| crystal | symmetry | system | functional | result |
|---|---|---|---|---|
| WPtRh | I4mm | - | r2SCAN | density of states within about 0.2 eV of the Fermi level 0.699 states/eV per atom; mean Fermi velocity 5.358 10⁵ m/s; Drude plasma energy (mean over directions) 6.628 eV; Drude plasma energy (in the basal plane) 7.696 eV; resistivity times mean free path, ρλ (mean over directions) 7.022 10⁻¹⁶ Ω m²; resistivity times mean free path, ρλ (in the basal plane) 5.380 10⁻¹⁶ Ω m² |
| Ag3Pd2Sn | C2 | P = 10 GPa | AM05 | density of states within about 0.2 eV of the Fermi level 0.334 states/eV per atom |
| CaNiAu | Imma | - | HSE06 | density of states within about 0.2 eV of the Fermi level 0.283 states/eV per atom |
| Ag2InSnSb2 | R3m | uniaxial strain ε = -2.25% along [0001] | HSE06 | density of states within about 0.2 eV of the Fermi level 0.289 states/eV per atom; energy relative to the unstrained cell 1.278 meV/atom; uniaxial stress, positive in tension -0.722 GPa |
| W4Pt5Cu | P4/mmm | (101) surface, 10.8 Å film | r²SCAN+SOC | density of states within about 0.2 eV of the Fermi level 0.670 states/eV per atom |
| Mn3Rh | - | (111) film, about 8 Å thick | optPBE-vdW | density of states within about 0.2 eV of the Fermi level 1.375 states/eV per atom |
| TiMn2B4 | Immm | - | PBEsol+SOC | density of states within about 0.2 eV of the Fermi level 0.390 states/eV per atom; largest spin moment on one atom 2.032 μB; largest orbital moment on one atom, in size 0.018 μB |
| Co5Ge3 | Cmmm | - | GAM | density of states within about 0.2 eV of the Fermi level 0.760 states/eV per atom; spin polarisation near the Fermi level -35.44 %; largest spin moment on one atom 1.001 μB |
| KPt2As2 | I4/mmm | - | PBEsol | density of states within about 0.2 eV of the Fermi level 0.488 states/eV per atom; Drude plasma energy (mean over directions) 5.020 eV; Drude plasma energy (in the basal plane) 6.027 eV; Drude plasma energy (along c) 1.713 eV; resistivity times mean free path, ρλ (mean over directions) 13.23 10⁻¹⁶ Ω m²; resistivity times mean free path, ρλ (in the basal plane) 9.192 10⁻¹⁶ Ω m² |
| MgSc2O | R3m | - | LDA | density of states within about 0.2 eV of the Fermi level 0.723 states/eV per atom; mean Fermi velocity 2.676 10⁵ m/s |
| Mo4VRu | P4/mmm | on the lattice of Nb4VRu | r2SCAN | density of states within about 0.2 eV of the Fermi level 0.944 states/eV per atom; Drude plasma energy (mean over directions) 3.879 eV; Drude plasma energy (in the basal plane) 4.228 eV; Drude plasma energy (along c) 3.063 eV; resistivity times mean free path, ρλ (mean over directions) 11.15 10⁻¹⁶ Ω m²; resistivity times mean free path, ρλ (in the basal plane) 9.461 10⁻¹⁶ Ω m² |
| Pd5Au(100) surface | C2/m | 4.5 Å thick layer | AM05 | density of states within about 0.2 eV of the Fermi level 2.207 states/eV per atom |
| Sc3P2Se | Immm | - | r²SCAN+SOC | density of states within about 0.2 eV of the Fermi level 0.290 states/eV per atom |
| orthorhombic PdSn | - | - | SOGGA | density of states within about 0.2 eV of the Fermi level 0.248 states/eV per atom |
| Rh5Al3 | Cmmm | - | PBEsol | density of states within about 0.2 eV of the Fermi level 0.637 states/eV per atom; shear modulus (Hill average) 85.66 GPa; Young's modulus (Hill average) 227.8 GPa; Poisson's ratio (Hill average) 0.330; longitudinal speed of sound in a polycrystal 6.049 km/s; transverse speed of sound in a polycrystal 3.048 km/s |
| L12 PtNi3 | Pm-3m | +1.5% biaxial strain in the (001) plane | r²SCAN+SOC | density of states within about 0.2 eV of the Fermi level 1.278 states/eV per atom; largest spin moment on one atom 0.848 μB; largest orbital moment on one atom, in size 0.103 μB |
| MnRh2Al3 | P4/mmm | -0.75% biaxial strain in the (001) plane | PBEsol+SOC | density of states within about 0.2 eV of the Fermi level 0.335 states/eV per atom; largest spin moment on one atom 2.305 μB; largest orbital moment on one atom, in size 0.034 μB |
| Ti2Co2Ag | P4/mbm | keeping the Hf2Co2Ag lattice | LDA | density of states within about 0.2 eV of the Fermi level 1.015 states/eV per atom |
| Ti2VB6 | P6/mmm | - | HSE06 | density of states within about 0.2 eV of the Fermi level 0.223 states/eV per atom |
| Zr3RhNi2Ga3 | P-62m | - | r2SCAN | density of states within about 0.2 eV of the Fermi level 0.508 states/eV per atom |
| TiHfCN | P4/mmm | - | optB88-vdW | density of states within about 0.2 eV of the Fermi level 0.299 states/eV per atom; mean Fermi velocity 6.622 10⁵ m/s |
| Sc2CoIn | P4/mmm | -0.5% biaxial strain in the (100) plane | HSE06 | density of states within about 0.2 eV of the Fermi level 0.367 states/eV per atom; spin polarisation near the Fermi level -4.60 %; largest spin moment on one atom 1.821 μB; energy relative to the unstrained cell 0.283 meV/atom; mean in-plane stress, positive in tension -0.534 GPa |
| V2AuS4(100) surface | Imm2 | 4.7 Å thick layer | r²SCAN+rVV10 | density of states within about 0.2 eV of the Fermi level 0.578 states/eV per atom |
| Gd4PtHg2Ga | Pmmm | - | r2SCAN | density of states within about 0.2 eV of the Fermi level 0.753 states/eV per atom; spin polarisation near the Fermi level 23.99 %; largest spin moment on one atom 7.220 μB |